{"formula": "trigonal SrPbTe₂", "sg": "P3̄m1, No. 164", "xc": "r2SCAN+rVV10", "magnetic moment per atom [μB/atom]": 0.00}
{"formula": "CsCuZrTeS2", "sg": "Cmcm", "xc": "r2SCAN+rVV10", "ε2 at 3 eV excluding the intraband (Drude) term": 4.5, "ε2 at 5 eV excluding the intraband (Drude) term": 5.5}
{"formula": "tetragonal Al₂CS", "sg": "P4̄m2, No. 115", "case": "n-type carriers", "xc": "HSE06 + spin-orbit coupling", "peak relaxation-time-normalized power factor at room temperature [×10¹⁰ W/(m K² s)]": 2.1, "peak relaxation-time-normalized power factor at 600 K [×10¹⁰ W/(m K² s)]": 5.9, "peak relaxation-time-normalized power factor at 900 K [×10¹⁰ W/(m K² s)]": 11}
{"formula": "orthorhombic LaReSi₂", "sg": "Cmcm, No. 63", "xc": "SOGGA", "electronic DOS in a window of about ±0.2 eV centered on the Fermi energy [states/eV per atom]": 0.569}
{"formula": "cubic hafnium oxysulfide (HfOS)", "sg": "P2₁3, No. 198", "case": "hole-type charge carriers", "xc": "r2SCAN + spin-orbit coupling", "peak relaxation-time-normalized power factor at room temperature [×10¹⁰ W/(m K² s)]": 6.7, "peak relaxation-time-normalized power factor at 600 K [×10¹⁰ W/(m K² s)]": 22, "peak relaxation-time-normalized power factor at 900 K [×10¹⁰ W/(m K² s)]": 38}
{"formula": "triclinic RuC₄O₄F₆", "sg": "P1̄, No. 2", "xc": "r2SCAN+rVV10", "a-axis electron effective mass [mₑ]": 3.6}
{"formula": "trigonal RuRh", "sg": "P3̄m1, No. 164", "case": "99Ru Mössbauer spectroscopy", "xc": "r²SCAN", "isomeric shift of ruthenium referred to Ru metal [mm/s]": 0.03, "Ru quadrupole interaction eQV_zz [mm/s]": 0.03, "Ru-site Vzz [×10²¹ V/m²]": 0.33, "η of the EFG at Ru": 0.00}
{"formula": "GaSiSe3", "sg": "P-31m", "xc": "r2SCAN+rVV10", "average QTAIM charge of Ga [e]": 1.09, "average QTAIM charge of Si [e]": 1.65, "average QTAIM charge of Se [e]": -0.91}
{"formula": "rhombohedral Cu₄InP₁₀", "sg": "R3m, No. 160", "xc": "r²SCAN", "bulk resistivity times mean free path along the axis where the product is largest [×10⁻¹⁶ Ω m²]": 40.2}
{"formula": "tetragonal CsMg₄AsP₂", "sg": "P4/mmm, No. 123", "xc": "r2SCAN+rVV10", "shortest Mg–P distance [Å]": 2.52, "shortest Mg–As distance [Å]": 2.77, "shortest Cs–P distance [Å]": 3.90}
{"formula": "Ca2CoPt3Si4", "sg": "P-4m2", "case": "neutral Si vacancy (site 2 of 3), 30-atom cell", "xc": "PBEsol", "electronic DOS in a window of about ±0.4 eV centered on the Fermi energy [states/eV per atom]": 0.518, "spin polarization near EF [%]": 5.26, "maximum local spin moment [μ_B]": 0.464}
{"formula": "monoclinic Rb₂TlInBr₄", "sg": "P2/m, No. 10", "xc": "rMS-RPBEl", "mean atomic volume [Å³ per atom]": 43.9}
{"formula": "monoclinic CsAgAsCl₆", "sg": "C2, No. 5", "xc": "PBEsol", "lowest zone-centre optic mode frequency (negative when imaginary) [cm⁻¹]": 25.51}
{"formula": "tetragonal NbRh₂Pt", "sg": "P4/mmm, No. 123", "xc": "r²SCAN", "E_f [eV per atom]": -0.65}
{"formula": "monoclinic BaInGe₂S₆", "sg": "C2/c, No. 15", "xc": "r2SCAN+rVV10", "Ba-site Vzz [×10²¹ V/m²]": 9.13, "η of the EFG at Ba": 0.42, "magnitude of CQ(Ba) [MHz]": 52.1, "max. NQR freq. (Ba) [MHz]": 26.8, "In-site Vzz [×10²¹ V/m²]": -4.39, "η of the EFG at In": 0.56}
{"formula": "monoclinic IrSbS₄", "sg": "C2/m, No. 12", "xc": "r2SCAN+rVV10", "square root of the a-axis mean-square displacement of Ir at 298 K [Å]": 0.083, "Ir rms displacement from equilibrium along b, ⟨u_b²⟩^(1/2), at 298 K [Å]": 0.056, "rms thermal displacement of Ir atoms parallel to c at 298 K [Å]": 0.058, "square root of the a-axis mean-square displacement of Sb at 298 K [Å]": 0.096, "Sb rms displacement from equilibrium along b, ⟨u_b²⟩^(1/2), at 298 K [Å]": 0.066, "rms thermal displacement of Sb atoms parallel to c at 298 K [Å]": 0.066}
{"formula": "orthorhombic Ca₃GaP", "sg": "Pnma, No. 62", "xc": "r2SCAN+rVV10", "g(EF) [per eV per atom]": 0.31}
{"formula": "monoclinic Zn₄MnSe₅", "sg": "Cm, No. 8", "xc": "r²SCAN", "E_f [eV per atom]": -0.86}
{"formula": "Ta2NbC3", "sg": "P-3m1", "case": "(10-10) surface, 8.2 Å film", "xc": "PBEsol", "electronic DOS in a window of about ±0.2 eV centered on the Fermi energy [states/eV per atom]": 0.369}
{"formula": "tetragonal C₁₀H₆CdN₁₂", "sg": "I4₁/amd, No. 141", "xc": "r2SCAN+rVV10", "electron band mass [mₑ]": 6.90}
{"formula": "cadmium(II) telluride (CdTe)", "case": "P = 1 GPa", "xc": "r²SCAN", "lattice parameter along the a axis [Å]": 6.508, "volumetric mass density [g/cm^3]": 5.784, "average nearest-neighbour interatomic distance [Å]": 2.818, "min. Te–1NN distance [Å]": 2.818, "maximum first-shell Te–neighbour separation r_max [Å]": 2.818, "(V − V0)/V0 [%]": -2.286, "experimental value": "CdTe (F-43m) at ambient pressure: density 5.85 g/cm³ (300 K); CdTe (zincblende, F-43m) at ambient pressure: a = 6.482 Å (298 K)"}
{"formula": "non-crystalline silicon-selenium (22 at.% Si and 78 at.% Se)", "xc": "r²SCAN", "remark": "a learned potential made the glass", "static dielectric constant ε0": 6.068}
{"formula": "cubic Cu₃Mg", "sg": "Pm3̄m, No. 221", "xc": "LDA", "electronic DOS in a window of about ±0.2 eV centered on the Fermi energy [states/eV per atom]": 0.291, "G_Hill [GPa]": 47.64, "VRH-averaged elastic modulus E [GPa]": 127.0, "C11 [GPa]": 153.4, "C12 [GPa]": 114.1, "C44 [GPa]": 84.88}
{"formula": "monoclinic YLuTi₂O₇", "sg": "C2, No. 5", "xc": "PBEsol", "remark": "doubtful", "directionally averaged hole effective mass (harmonic mean) [mₑ]": 1.352}